First-principles data

Crystal & Space group & Case & Functional & Remark & Result \\
\hline
wurtzite ZnO & - & holes & r2SCAN + SOC & The undoped crystal's own electrons and holes change the coefficient by 10 μV/K or more up to 10¹⁸ per cm³ at 900 K, and the second set's often at heavier doping and lower temperature too. Those values hang on the gap, and on giving electrons and holes the same relaxation time. r2SCAN usually makes a gap too narrow. HSE06 gives these bands a gap of 2.52 eV & thermopower at 900 K for a doping level of 1e+18 cm⁻³ 780 μV K⁻¹; thermopower at 900 K for a doping level of 1e+19 cm⁻³ 602 μV K⁻¹; thermopower at 900 K for a doping level of 1e+20 cm⁻³ 405 μV K⁻¹; thermopower at 900 K for a doping level of 1e+21 cm⁻³ 217 μV K⁻¹ \\
SbN2F5 & Immm & holes & r2SCAN + SOC & The holes are so heavy that they may hop rather than move in bands, which the calculation assumes & thermopower at 900 K for a doping level of 1e+18 cm⁻³ 880 μV K⁻¹; thermopower at 900 K for a doping level of 1e+19 cm⁻³ 682 μV K⁻¹; thermopower at 900 K for a doping level of 1e+20 cm⁻³ 483 μV K⁻¹; thermopower at 900 K for a doping level of 1e+21 cm⁻³ 283 μV K⁻¹ \\
KAsOF$_{4}$ & P2$_{1}$/c & electrons as charge carriers & r2SCAN + SOC & - & thermopower at 900 K for a doping level of 1e+18 cm⁻³ -611 μV K⁻¹; thermopower at 900 K for a doping level of 1e+19 cm⁻³ -414 μV K⁻¹; thermopower at 900 K for a doping level of 1e+20 cm⁻³ -221 μV K⁻¹; thermopower at 900 K for a doping level of 1e+21 cm⁻³ -66 μV K⁻¹ \\
K$_{4}$SiO$_{4}$ & P2$_{1}$/c & holes & HSE06 + SOC & The holes are so heavy that they may hop rather than move in bands, which the calculation assumes & thermopower at 900 K for a doping level of 1e+18 cm⁻³ 856 μV K⁻¹; thermopower at 900 K for a doping level of 1e+19 cm⁻³ 657 μV K⁻¹; thermopower at 900 K for a doping level of 1e+20 cm⁻³ 459 μV K⁻¹; thermopower at 900 K for a doping level of 1e+21 cm⁻³ 259 μV K⁻¹ \\
Cd$_{2}$As$_{3}$I & C2/c & electrons as charge carriers & HSE06 + SOC & - & thermopower at 900 K for a doping level of 1e+18 cm⁻³ -562 μV K⁻¹; thermopower at 900 K for a doping level of 1e+19 cm⁻³ -366 μV K⁻¹; thermopower at 900 K for a doping level of 1e+20 cm⁻³ -188 μV K⁻¹; thermopower at 900 K for a doping level of 1e+21 cm⁻³ -68 μV K⁻¹ \\
alpha-KB$_{3}$H$_{8}$ & - & electrons as charge carriers & r2SCAN + SOC & - & thermopower at 900 K for a doping level of 1e+18 cm⁻³ -805 μV K⁻¹; thermopower at 900 K for a doping level of 1e+19 cm⁻³ -607 μV K⁻¹; thermopower at 900 K for a doping level of 1e+20 cm⁻³ -408 μV K⁻¹; thermopower at 900 K for a doping level of 1e+21 cm⁻³ -212 μV K⁻¹ \\
rock-salt RbF & Fm-3m & holes & HSE06 + SOC & - & thermopower at 900 K for a doping level of 1e+18 cm⁻³ 988 μV K⁻¹; thermopower at 900 K for a doping level of 1e+19 cm⁻³ 789 μV K⁻¹; thermopower at 900 K for a doping level of 1e+20 cm⁻³ 591 μV K⁻¹; thermopower at 900 K for a doping level of 1e+21 cm⁻³ 392 μV K⁻¹ \\
MgHg4S5 & I-4m2 & electrons & HSE06 + SOC & - & thermopower at 900 K for a doping level of 1e+18 cm⁻³ -369 μV K⁻¹; thermopower at 900 K for a doping level of 1e+19 cm⁻³ -188 μV K⁻¹; thermopower at 900 K for a doping level of 1e+20 cm⁻³ -63 μV K⁻¹ \\